{"compound": "PrTiGe", "space_group": "P4/nmm, tetragonal", "method": "r2SCAN", "largest spin moment within a sphere without 4f moments [μB]": 0.86}